C₁₈H₁₄ClF₃O₂ (#4) was studied in r2SCAN+rVV10, where its distance between the nearest carbon and hydrogen atoms equals 1.08 Å, its distance between the nearest carbon and oxygen atoms equals 1.19 Å, its distance between the nearest carbon and fluorine atoms equals 1.34 Å, its nearest-neighbour C–C distance equals 1.38 Å and its distance between the nearest carbon and chlorine atoms equals 1.73 Å. La₄SiBiSe₂ (#10) was studied in r2SCAN+rVV10 (remark: metallic, and in good metals electrons carry most of the heat), where its Pugh's ratio B/G equals 1.75, its longitudinal wave velocity equals 4.18 km/s, its transverse acoustic velocity equals 2.38 km/s, its average sound velocity equals 2.64 km/s, its characteristic Debye temperature Θ equals 251 K and its minimum lattice thermal conductivity κ_min equals 0.50 W m⁻¹ K⁻¹. Electrons in BaSr4Te5 (I4/mmm) was studied in r2SCAN + SOC, where its largest ratio of power factor to scattering time at 300 K equals 7.3 ×10¹⁰ W/(m K² s), its largest ratio of power factor to scattering time at 600 K equals 20 ×10¹⁰ W/(m K² s) and its largest ratio of power factor to scattering time at 900 K equals 36 ×10¹⁰ W/(m K² s). Zr₂Te (#62) was studied in DFT (r2SCAN), where its average QTAIM atomic volume of Zr equals 19.4 Å3 and its average QTAIM atomic volume of Te equals 30.3 Å3.